{"formula": "Na2Mn3SiO6", "sg": "P31m", "xc": "r2SCAN+U", "stabilisation energy of the lowest-energy order found (collinear or non-collinear) with respect to the candidate's own magnetic order [meV per magnetic atom]": 8.0, "stabilisation energy of non-collinear magnetic order at fixed crystal structure [meV per magnetic atom]": 9.0, "angle between the nearest non-collinear spins [degrees]": 120, "stabilisation energy of non-collinear magnetic order with respect to the lowest-energy collinear order [meV per magnetic atom]": 8.0, "E(lowest coplanar or collinear) − E(noncoplanar) [meV per magnetic atom]": 0.0, "energy gain of the most stable spin configuration, collinear or otherwise, over ferromagnetic alignment [meV per magnetic atom]": 85}